DFT results

crystal  symmetry  functional  remark  energy of mixing from NbCo2 and NbIr2 in the Fd-3m structure [meV/atom]
Nb4Co5Ir3  P2/m, No. 10  PBEsol  doubtful: the cell and its end members may not have kept one structure  -68.34